DFT results

At the DFT-PBEsol level, Cu3BiTe4 (space group P-43m) shows an atomic volume of 27.9 A^3/atom.

At the r2SCAN+rVV10 level, C28H22N4 (space group P-1) shows a ΔE_hull of 195 meV atom⁻¹, an E_coh per atom of 5.28 eV/atom and a density of 1.44 g cm⁻³.

At the hybrid DFT (HSE06) level, Sc2Pd6B (space group Fm-3m) shows a calculated VBM–CBM gap of 0.00 eV.

According to DFT (r2SCAN), Zr3Pd2PtIn3 (space group P-62m) has a size of the Pd NMR quadrupolar coupling C_Q of 144 MHz, a highest Pd NQR frequency of 43.1 MHz, a V_zz at the In nucleus of 6.79 ×10²¹ V/m², an EFG asymmetry parameter η at the In site of 0.76, a size of the In NMR quadrupolar coupling C_Q of 127 MHz and a highest In NQR frequency of 20.1 MHz.

According to DFT (r2SCAN), Zr3Tc2Al (space group P4/mmm) has a size of the Al NMR quadrupolar coupling C_Q of 1.67 MHz and a highest Al NQR frequency of 0.501 MHz.

At the DFT (r2SCAN) level, Ti3Nb2C4 (space group C2/m) shows a shear modulus of 149 GPa and a Young's modulus E of 365 GPa.

At the r2SCAN+rVV10 level, NaGdGe30Te24Se8 (space group Cm) (remark: with spin-orbit coupling) shows a ΔE vs. competing phases of 67 meV atom⁻¹.

At the DFT (r2SCAN) level, LaNiRhGe2 (space group P4/nmm) shows an ε_2^inter(0.5 eV) of 50, an ε_2^inter(0.75 eV) of 54, an ε_2^inter(1 eV) of 35, an ε_2^inter(1.25 eV) of 26, an ε_2^inter(1.5 eV) of 18 and an ε_2^inter(2 eV) of 18.

According to DFT (r2SCAN), NaAlSi (space group P4/nmm) has an ε_2^inter(0.5 eV) of 0.97, an ε_2^inter(0.75 eV) of 3.0, an ε_2^inter(1 eV) of 1.8, an ε_2^inter(1.25 eV) of 2.0, an ε_2^inter(1.5 eV) of 2.2 and an ε_2^inter(2 eV) of 3.1.

According to r2SCAN+rVV10, AgSn3Se6 (space group R3) has a second-order elastic constant C15 of 0.7 GPa.

At the DFT (r2SCAN) level, Ca5Ag2In (space group I4/mcm) shows an ε_2^inter(3 eV) of 2.7 and an ε_2^inter(5 eV) of 3.9.

According to r2SCAN+U, Zn2MnWO6 (space group P21/c) has a m_e* of 2.00 m_e.

According to DFT (r2SCAN), Pr3UO6Cl3 (space group P63/m) (evaluated at temperature T = 600 K) has a median heat-carrier speed in the least thermally conductive direction of 1.9 km/s and a median relaxation time τ of the heat carriers in the most thermally resistive direction of 3.4 ps.

According to hybrid DFT (HSE06), AgMnF6 (space group P-1) has a calculated VBM–CBM gap of 2.29 eV.

At the r2SCAN+rVV10 level, Ba2GeBi5 (space group I4mm) shows an optical dielectric constant (real part, 633 nm) of -3.6 and an imaginary dielectric function ε_2(633 nm) of 23.

According to r2SCAN's bands fitted to HSE06's (with spin-orbit coupling), palladium diphosphide (space group Pa-3) (temperature: 600, bands: hse06, doping: 21) has a HSE06+SOC band gap of the bands used (negative for band overlap) of 0.35 eV.

According to r2SCAN with HSE06 band edges, a cadmium atom occupying a copper lattice site in enargite-type copper thiophosphate (2a site, fractional coordinates 0, 0.15, 0, growth limit where the defect forms most readily) has a formation energy (E_F = E_g/2) of 1.24 eV.

At the DFT (r2SCAN) level, CaMg2(PO4)2 (space group P-3) shows a vibrational free energy at 50 K of 89 meV atom⁻¹, a vibrational free energy at 100 K of 88 meV atom⁻¹, a vibrational free energy at 200 K of 80 meV atom⁻¹, a vibrational free energy at 298 K of 66 meV atom⁻¹, a vibrational free energy at 600 K of -9 meV atom⁻¹ and a vibrational free energy at 1000 K of -160 meV atom⁻¹.

At the r2SCAN+rVV10 with HSE06 band edges level, a film of Fm-3m KCl(100) on F-43m CdSe(100) shows a valence band offset (KCl relative to CdSe) of -2.49 eV and a conduction band offset (KCl relative to CdSe) of 2.71 eV.

At the DFT (r2SCAN) level, the (20-1) surface of CsMnGaF7 (space group C2) (remark: perhaps lowered by a distortion) shows a specific surface energy of 0.60 J m-2.

At the DFT (r2SCAN) level, ordered Rb0.5K0.5Fe2S3 (space group Amm2) shows a max. atomic-sphere spin moment m_s of 3.08 Bohr magnetons and an energy of the lowest competing magnetic order relative to the lowest altermagnetic order of -0.8 meV per magnetic atom.

According to DFT (r2SCAN), Ti4PTe5 (space group C2/m) has an unscreened free-electron (Drude) plasma energy of 2.12 eV, a lowest principal unscreened plasma frequency of 1.25 eV, an energy of the lowest plasmon mode of 18.11 eV, an absorptance averaged over the solar spectrum in the opaque limit of 53 %, a light transmittance τ_v of a 10 nm layer of 38 % and a hyperbolic window width of 0.00 eV.

According to r2SCAN+U+rVV10, TlWH2Cl8 (space group P-1) has an electron effective mass m_n* (density of states) of 1.6 m_e, a conduction-band effective DOS at 300 K of 5.1e+19 cm⁻³, an energy difference from the first conduction band to the next with the same spin of 0.17 eV, an energy of the opposite-spin conduction band minimum above the CBM of 0.56 eV, a m_h* of 3.0 m_e and a density of states effective mass of holes of 2.3 m_e.

At the r2SCAN+rVV10 with HSE06 band edges level, a film of Fm-3m ZrO2(110) on Pnma SrCO3(101) shows a valence band offset (ZrO2 relative to SrCO3) of 0.90 eV and a conduction band offset (ZrO2 relative to SrCO3) of -0.51 eV.